DFT results

A N interstitial in TaSr2N3 (Cmc2_1, No. 36) was studied in r²SCAN with HSE06 band edges, where its unpaired electrons (charge 0) equals 1 and its unpaired electrons (charge -1) equals 0.00.
A Bi vacancy in BiPdLa (F-43m, No. 216) was studied in r²SCAN+rVV10 with HSE06 band edges (remark: further charges may be stable), where its unpaired electrons (charge +2) equals 1.
Within r²SCAN with HSE06 band edges, Zr replacing Sc in Al3ScC3 (P6_3/mmc, No. 194) is found to have a unpaired electrons (charge +1) of 0.00 and a unpaired electrons (charge 0) of 1.
O on F's site in cubic BaF2 (Fm-3m) was studied in r²SCAN with HSE06 band edges, where its unpaired electrons (charge +3) equals 0.00, its unpaired electrons (charge +2) equals 1, its unpaired electrons (charge 0) equals 1 and its unpaired electrons (charge -1) equals 0.00.
Within r²SCAN with HSE06 band edges, N replacing O in double perovskite TaScSr2O6 (P2_1/c, No. 14) (at (0.32, 0.23, 0.03) on a 4e lattice site) (remark: further charges may be stable) is found to have a unpaired electrons (charge +3) of 2, a unpaired electrons (charge +2) of 1, a unpaired electrons (charge 0) of 1 and a unpaired electrons (charge -1) of 0.00.
Mg replacing Sc in ScCuSb2S5 (Cmc2_1, No. 36) was studied in r²SCAN+rVV10 with HSE06 band edges (remark: further charges may be stable), where its unpaired electrons (charge 0) equals 1 and its unpaired electrons (charge -1) equals 0.00.
Cl replacing O in V2Bi4O11 (P-1, No. 2) (site multiplicity 2, Wyckoff letter i, coordinates 0.02, 0.76, 0.49) was studied in r²SCAN with HSE06 band edges (remark: further charges may be stable), where its unpaired electrons (charge +1) equals 0.00 and its unpaired electrons (charge 0) equals 1.
Ce replacing Sr in HfSrO3 (Pnma, No. 62) was studied in r²SCAN with HSE06 band edges (remark: further charges may be stable), where its unpaired electrons (charge +2) equals 0.00, its unpaired electrons (charge +1) equals 1 and its unpaired electrons (charge 0) equals 2.
Within r²SCAN+rVV10 with HSE06 band edges, H in an interstitial position in PtP2S6 (C2, No. 5) is found to have a unpaired electrons (charge +1) of 0.00, a unpaired electrons (charge 0) of 1 and a unpaired electrons (charge -1) of 0.00.
Within r²SCAN with HSE06 band edges, a S vacancy in olivine-type Mg2GeS4 (8d: 0.17, 0.52, 0.25) (remark: further charges may be stable) is found to have a unpaired electrons (charge +2) of 0.00, a unpaired electrons (charge +1) of 1 and a unpaired electrons (charge 0) of 0.00.
Within r²SCAN with HSE06 band edges, Zr replacing Sc in orthorhombic W3Sc2O12 (remark: further charges may be stable) is found to have a unpaired electrons (charge +1) of 0.00 and a unpaired electrons (charge 0) of 1.
Nb replacing Mo in AgMoO6P (P2_1/c, No. 14) (at (0.38, 0.6, 0.13) on a 4e lattice site) was studied in r²SCAN with HSE06 band edges, where its unpaired electrons (charge 0) equals 1 and its unpaired electrons (charge -1) equals 0.00.
Within r²SCAN with HSE06 band edges, vanadium replacing Hf in SnHfSi2O7 (C2, No. 5) is found to have a unpaired electrons (charge +1) of 2, a unpaired electrons (charge 0) of 1, a unpaired electrons (charge -1) of 2 and a unpaired electrons (charge -2) of 3.
Mg on Y's site in YAlO3 (Pnma) was studied in r²SCAN with HSE06 band edges, where its unpaired electrons (charge +1) equals 0.00, its unpaired electrons (charge 0) equals 1 and its unpaired electrons (charge -1) equals 0.00.
A Si-on-Cu antisite in CuLa3SiSe7 (P6_3, No. 173) was studied in r²SCAN+rVV10 with HSE06 band edges (remark: further charges may be stable), where its unpaired electrons (charge +3) equals 0.00, its unpaired electrons (charge +2) equals 1, its unpaired electrons (charge +1) equals 0.00 and its unpaired electrons (charge -1) equals 0.00.
Within r²SCAN with HSE06 band edges, F on O's site in scheelite-type BaWO4 (I41/a) is found to have a unpaired electrons (charge +1) of 0.00, a unpaired electrons (charge 0) of 1 and a unpaired electrons (charge -1) of 0.00.
Within r²SCAN+rVV10 with HSE06 band edges, H in an interstitial position in Janus SnSeS (P3m1, No. 156) (remark: further charges may be stable) is found to have a unpaired electrons (charge +1) of 0.00 and a unpaired electrons (charge 0) of 1.
An O vacancy in Mg3TeO6 (R-3, No. 148) (frac. coords [0.03, 0.2, 0.4], Wyckoff symbol 18f) was studied in r²SCAN with HSE06 band edges (remark: further charges may be stable), where its unpaired electrons (charge +2) equals 0.00, its unpaired electrons (charge +1) equals 1 and its unpaired electrons (charge 0) equals 0.00.
Mn replacing Zr in Zr7Ba2O16 (R-3, No. 148) (Wyckoff position 3a (0, 0, 0)) was studied in r²SCAN with HSE06 band edges, where its unpaired electrons (charge +3) equals 2, its unpaired electrons (charge 0) equals 3, its unpaired electrons (charge -1) equals 4 and its unpaired electrons (charge -2) equals 5.
A Hf interstitial in 1T-HfS2 (P-3m1, No. 164) was studied in r²SCAN+rVV10 with HSE06 band edges (remark: further charges may be stable), where its unpaired electrons (charge +4) equals 0.00, its unpaired electrons (charge +3) equals 1 and its unpaired electrons (charge +2) equals 0.00.
A S vacancy in Ba6Te3SeS2 (C2/m, No. 12) was studied in r²SCAN+rVV10 with HSE06 band edges (remark: further charges may be stable), where its unpaired electrons (charge +2) equals 0.00, its unpaired electrons (charge +1) equals 1 and its unpaired electrons (charge 0) equals 0.00.
Within r²SCAN with HSE06 band edges, an O vacancy in Hf2ON2 (P1, No. 1) (Wyckoff position 1a (0.56, 0.03, 0.78)) (remark: further charges may be stable) is found to have a unpaired electrons (charge +2) of 0.00, a unpaired electrons (charge +1) of 1 and a unpaired electrons (charge 0) of 0.00.
Within r²SCAN with HSE06 band edges, Li vacancy in Li2O (Pnma) (site 4c at 0.01 0.25 0.16) (remark: further charges may be stable) is found to have a unpaired electrons (charge 0) of 1 and a unpaired electrons (charge -1) of 0.00.
A Mg vacancy in Al2MgO4 spinel (Fd-3m, No. 227) was studied in r²SCAN with HSE06 band edges, where its unpaired electrons (charge -1) equals 1 and its unpaired electrons (charge -2) equals 0.00.